Computed values

[r²SCAN+rVV10] SrInBi4 (Cmcm): states at the Fermi level = 0.61 per eV per atom
[HSE06] AlV2O4 (No. 109): mean altermagnetic splitting in HSE06 = 0.079 eV
[r²SCAN] CaCuF5 (No. 14): energy above hull = 9 meV/atom, cohesive energy = 4.24 eV/atom, density = 3.50 g/cm³
[r²SCAN] Ti6CS2 (No. 12): permittivity at 633 nm (ε1) = 0.20, permittivity at 633 nm (ε2) = 21
[r²SCAN] ScHf2Ir9 (No. 123): field gradient Vzz (Sc) = 0.15 ×10²¹ V/m², field gradient's asymmetry (Sc) = 0.00, quadrupole coupling size (Sc) = 0.817 MHz, highest NQR line (Sc) = 0.175 MHz, field gradient's asymmetry (Hf) = 0.00
[r²SCAN with HSE06 band edges] 6H-SiC(0001) with a ScPd overlayer (remark: this method failed its lab check): electron barrier = 1.45 eV, hole barrier = 1.46 eV
[r²SCAN] Ni2In-type SrF2 (P63/mmc): electron density of states mass = 0.54 m_e, effective density of conduction states at 300 K = 9.8e+18 per cm³, distance to the next conduction band = 1.34 eV, hole mass = 2.9 m_e, hole density of states mass = 4.8 m_e, effective density of valence states at 300 K = 2.7e+20 per cm³
[r²SCAN+rVV10] Cs2PaCl6 (No. 225): mean phonon frequency (Cs) = 49 cm-1, mean phonon frequency (Pa) = 103 cm-1, mean phonon frequency (Cl) = 146 cm-1
[r²SCAN] Mn4GeAs3 (No. 25): mean Bader charge (Mn) = 0.81 e, mean Bader charge (Ge) = -0.61 e, mean Bader charge (As) = -0.88 e
[r²SCAN+U] MgV5O12 (No. 1) (remark: without LO-TO splitting): highest zone-center phonon = 984 cm⁻¹
[rigid-ion Morse (force field)] wurtzite ZnO (P63mc), +2.4% biaxial strain in the (10-10) plane, other dimensions held: lowest optical phonon at the zone centre (negative if imaginary) = 109.8 cm⁻¹
[r²SCAN] CoIrGaAl (No. 216): unscreened plasma energy of free electrons = 4.60 eV, lowest plasmon = 20.48 eV, plasmonic quality −ε1/ε2 at 633 nm = 0.17, sunlight absorbed by an opaque piece = 45 %, daylight through a 10 nm film = 27 %, mean interband ε2 from 800 to 2500 nm = 22